compound  symmetry  functional  remark  total magnetic moment per formula unit [μB]
orthorhombic NiMnFeO₄  Imma  r2SCAN+U  -  1.00
LiBa8Zn7As8F8  I-4m2  r2SCANh  -  0.00
B2 HfRu  Pm-3m  LAK  -  0.00
orthorhombic WCrO₄  Immm  hybrid DFT (HSE06)  -  0.00
monoclinic RhH₂F₆  C2/c  r2SCAN+rVV10  -  1.00
hexagonal NdHI₂  P6₃/mmc  r2SCAN+SOC  another spin order may be lower  2.99
tetragonal YAgS₂  I4₁md  r2SCANh  -  0.00
orthorhombic GdAg₂  Imma  DFT (r2SCAN)  -  7.69
trigonal K₃LiCd₂F₉  P-3m1  DFT (r2SCAN)  -  1.00
rhombohedral YBi₃O₆  R-3  DFT (r2SCAN)  -  0.00
GdAgS2  R-3m  DFT (PBEsol)  other calculations of this phase find no net moment  7.0
hexagonal Mn₃Ge  P6₃/mmc  RPBE  in its own antiferromagnetic order  0.00
tetragonal YCo₄As₂  P4₂/mnm  DFT (r2SCAN)  -  6.01
rhombohedral Mn₄O₃S₃  R32  DFT (r2SCAN)  -  0.00
rhombohedral Cr₂(SO₄)₃  R-3  BLYP  in its own antiferromagnetic order  0.00
rhombohedral ArBeB₂O₃F₂  R32  hybrid DFT (HSE06)  -  0.00
AcTaO4  C2/c  DFT (r2SCAN)  -  0.00
orthorhombic Mn₂SnPb₃  Fmm2  DFT (r2SCAN)  another spin order may be lower  7.02
monoclinic Rb₆IrAu₅Sb₄  P2/m  r2SCAN+rVV10  -  0.00
tetragonal Tl₅Te₃  I4/mcm  r2SCAN+rVV10  -  0.00
monoclinic LaYAl₂O₆  P2₁/m  DFT (r2SCAN)  -  0.00
LaRhO3  Pnma  r2SCAN+rVV10  -  0.00
delafossite LaCuO₂  -  DFT (r2SCAN)  -  0.00
HfTiCoSi2  I-4m2  DFT (PBE)  another spin order may be lower  1.23